First-principles data

Within r²SCAN, Y₃GaO₆ in No. 36 is found to have a cell volume V of 531.2 Å³ and a number of formula units Z of 4. NaTl2LuF6 in I4/m was studied in HSE06, where its cell volume V (Z = 2) equals 349.4 Å³. Within r²SCAN, Ca₂BN₂Cl in No. 166 is found to have a cell volume V (hexagonal axes) of 315.9 Å³, a number of formula units Z of 3 and a volume per atom of 17.55 Å³. Hg6Cu in R-3m was studied in AM05, where its cell volume V (hexagonal axes, Z = 3) equals 459.5 Å³ and its volume per atom equals 21.88 Å³. Within r²SCAN, BaSnSb₂S₆ in No. 31 is found to have a cell volume V (Z = 2) of 501.2 Å³ and a volume per atom of 25.06 Å³. Within PBEsol, MgZn₂F₆ in No. 136 is found to have a cell volume V of 205.2 Å³, a number of formula units Z of 2 and a volume per atom of 11.40 Å³. Within BLYP, Ba₂B₁₀O₁₇ in No. 2 (remark: it relaxed far from the starting structure) is found to have a cell volume V (58 atoms) of 674.5 Å³. V₄WC₄O in No. 166 was studied in HSEsol, where its cell volume V (hexagonal axes) equals 269.0 Å³ and its number of atoms in the cell equals 30. Cs₃IrH₆ in No. 225 was studied in HSE06, where its cell volume V (Z = 4) equals 758.5 Å³. Within r²SCAN, CaScMg₇Sn in No. 129 is found to have a cell volume V of 490.6 Å³ and a number of formula units Z of 2. In₂Al₄As₃Sb₃ in No. 156 was studied in r²SCAN, where its cell volume V (Z = 1) equals 335.3 Å³. Cu₃HfO₅ in No. 2 was studied in r²SCAN, where its cell volume V equals 776.9 Å³ and its number of atoms in the cell equals 72. C18H14N4 in P-1 was studied in r2SCAN+rVV10, where its cell volume V (36 atoms) equals 342.0 Å³ and its volume per atom equals 9.500 Å³. In4AlP4Sb in Imm2 was studied in r2SCAN+rVV10, where its cell volume V equals 519.3 Å³ and its number of formula units Z equals 2. Within PBEsol, TiZrTa₂Si₂ in No. 107 is found to have a cell volume V (12 atoms) of 204.0 Å³ and a volume per atom of 17.00 Å³. Li₂CuAlAs₂ in No. 160 was studied in PBEsol, where its cell volume V (hexagonal axes) equals 301.3 Å³, its number of formula units Z equals 3 and its volume per atom equals 16.74 Å³.